First-principles data

Hole transport in tetragonal calcium carbide (I4/mmm) was studied in r²SCAN+SOC, where its peak thermoelectric power factor per relaxation time at 300 K equals 9.0 ×10¹⁰ W/(m K² s), its peak thermoelectric power factor per relaxation time at 600 K equals 23 ×10¹⁰ W/(m K² s) and its peak thermoelectric power factor per relaxation time at 900 K equals 39 ×10¹⁰ W/(m K² s). Within HSE06+SOC, hole transport in tetragonal Mg₃AsN (P4/mbm) is found to have a peak thermoelectric power factor per relaxation time at 300 K of 5.1 ×10¹⁰ W/(m K² s), a peak thermoelectric power factor per relaxation time at 600 K of 21 ×10¹⁰ W/(m K² s) and a peak thermoelectric power factor per relaxation time at 900 K of 49 ×10¹⁰ W/(m K² s). Hole transport in monoclinic calcium metatantalate (C2/m) was studied in r²SCAN+SOC, where its peak thermoelectric power factor per relaxation time at 300 K equals 16 ×10¹⁰ W/(m K² s), its peak thermoelectric power factor per relaxation time at 600 K equals 35 ×10¹⁰ W/(m K² s) and its peak thermoelectric power factor per relaxation time at 900 K equals 40 ×10¹⁰ W/(m K² s). Electrons in CuSnSeF (P4/nmm) was studied in HSE06+SOC, where its peak thermoelectric power factor per relaxation time at 300 K for a thermopower magnitude of 100 μV/K or more equals 13 ×10¹⁰ W/(m K² s).